DFT results

Compound; Symmetry; Method; Result
intermetallic Y2In; Cmcm; r2SCAN meta-GGA; "cell volume V 345.0 Å³; number of atoms in the cell 12; volume per atom 28.75 Å³"
Pt5PdGe2Si; Amm2; HSE06 hybrid DFT; "cell volume V 268.1 Å³; number of formula units Z 2"
intermetallic ScTiCo4Al2; P4/mmm; GGA-PBEsol; "cell volume V 98.60 Å³; number of formula units Z 1; volume per atom 12.33 Å³"
CsCl-type CoSi; -; PET-OMat-S (machine-learned potential); "cell volume V 21.60 Å³; number of formula units Z 1"
intermetallic Mg4ScAg3; Im-3m; r2SCAN meta-GGA; cell volume V (16 atoms) 310.4 Å³
AlTiGeN; P-6m2; rev-vdW-DF2; cell volume V (Z = 2) 131.5 Å³
MgSnO2 (magnesium tin oxide); P4mm; DFT-LDA; "cell volume V (Z = 1) 66.05 Å³; volume per atom 16.51 Å³"
BaSrTi2O6 (barium strontium titanium oxide); R3m; GGA-PBEsol; "cell volume V (hexagonal axes) 370.3 Å³; number of atoms in the cell 30; volume per atom 12.34 Å³"